{"compound": "Zr4FePd", "space_group": "P4/mcc", "method": "r2SCAN", "EFG tensor eigenvalue V_zz for Zr [×10²¹ V/m²]": -7.55, "asymmetry parameter of the electric field gradient at Zr": 0.95, "unsigned quadrupole coupling constant (QCC) of Zr [MHz]": 32.1, "Zr NQR frequency ν_NQR (highest line) [MHz]": 8.56, "EFG tensor eigenvalue V_zz for Fe [×10²¹ V/m²]": -2.59, "asymmetry parameter of the electric field gradient at Fe": 0.93}
{"compound": "AlGaFe₂Mn₂W₂", "space_group": "P4̄m2", "method": "r2SCAN", "absolute value of the spin moment μ_S at the Mn site (SOC included) [μ_B]": 2.45, "absolute value of the spin moment μ_S at the Fe site (SOC included) [μ_B]": 2.34}
{"compound": "RbClF2", "space_group": "R-3m", "system": "on the lattice of KClF2", "method": "PBEsol", "frequency of the lowest Γ-point optical mode (negative values denote imaginary frequencies) [cm^-1]": 84.84, "average ε_∞": 2.191, "direction-averaged n(0)": 1.480, "n_e − n_o": 0.249}
{"compound": "AuCu₅Pd₂", "space_group": "I4/mmm", "method": "r2SCAN", "elastic stiffness constant C11 [GPa]": 252, "elastic stiffness constant C12 [GPa]": 105, "elastic stiffness constant C13 [GPa]": 152, "elastic stiffness constant C33 [GPa]": 187, "elastic stiffness constant C44 [GPa]": 83.3, "elastic stiffness constant C66 [GPa]": 45.3}
{"compound": "Cu₂MgY₆", "space_group": "Immm", "method": "r2SCAN", "Curie temperature [K]": 13, "mean-field transition temperature T_MF [K]": 18, "Curie–Weiss temperature [K]": 16, "magnon bandwidth W [meV]": 149}
{"compound": "GaInZnSe₄", "space_group": "I4̄", "system": "conduction-band electrons", "method": "r²SCAN+SOC", "S (600 K, doping 1e+18 cm⁻³) [uV/K]": -348, "S (600 K, doping 1e+19 cm⁻³) [uV/K]": -166, "S (600 K, doping 1e+20 cm⁻³) [uV/K]": -53}
{"compound": "PtCa₂O₄", "space_group": "Cmmm", "system": "p-type conduction", "method": "r²SCAN+SOC", "maximum power factor divided by relaxation time at room temperature [×10¹⁰ W/(m K² s)]": 11, "maximum power factor divided by relaxation time at 600 K [×10¹⁰ W/(m K² s)]": 25, "maximum power factor divided by relaxation time at 900 K [×10¹⁰ W/(m K² s)]": 33}
{"compound": "P-4m2 AlInP2(001) [zincblende (100)] on F-43m GaAs(100), fit 2", "method": "r²SCAN+rVV10", "work of interfacial separation [J/m^2]": 2.37, "shortest film–substrate distance [angstrom]": 2.37, "interface dipole potential step ΔV [eV]": -0.331}
{"compound": "Zr₃S₂Se₄", "system": "2D sheet", "method": "r2SCAN", "conduction band minimum below the vacuum level [eV]": 5.1}
{"compound": "Pb₂FrF₅", "space_group": "I4/mmm", "method": "r2SCAN", "heat of formation [eV/atom]": -2.6}
{"compound": "VCo2Cu", "space_group": "Fm-3m", "method": "r2SCAN", "antiferromagnetic ordering temperature [K]": 482, "mean-field transition temperature T_MF [K]": 615, "magnon bandwidth W [meV]": 611, "max. magnon speed [km s⁻¹]": 140}
{"compound": "Zr3O", "space_group": "P6322", "system": "(11-20) surface, 5.6 Å film", "method": "PBEsol", "surface energy [J/m^2]": 2.3}
{"compound": "diamond cubic silicon", "space_group": "Fd3̄m", "system": "F at a substitutional site (F_Si)", "method": "r²SCAN with HSE06 band edges", "emission linewidth at room temperature for hole capture by the 0 charge state [eV]": 0.22}
{"compound": "Sc₆TeO₁₂", "space_group": "R3̄", "system": "N substitutional on O (N_O), Wyckoff position 18f (0.03, 0.19, 0.88)", "method": "r²SCAN with HSE06 band edges", "remark": "further charges may be stable", "number of singly occupied orbitals in the +2 charge state": 1, "number of singly occupied orbitals in the 0 charge state": 1, "number of singly occupied orbitals in the -1 charge state": 0.00}
{"compound": "Al₂AuMo", "space_group": "P4/mmm", "method": "r2SCAN", "average Bader charge of Mo [e]": -1.02, "average Bader charge of Au [e]": -2.05, "average Bader charge of Al [e]": 1.54}
{"compound": "BiBa₈P₄", "space_group": "C2/m", "method": "r²SCAN+rVV10", "K_0 [GPa]": 18}